First-principles data

[r²SCAN] ZrF4 [P-1]: band-gap shift per unit pressure = 10.5 meV/GPa, calculated volume deformation potential of the band gap a_V = -0.71 eV, calculated V(∂E_g^dir/∂V) = -0.90 eV, bulk modulus = 67.7 GPa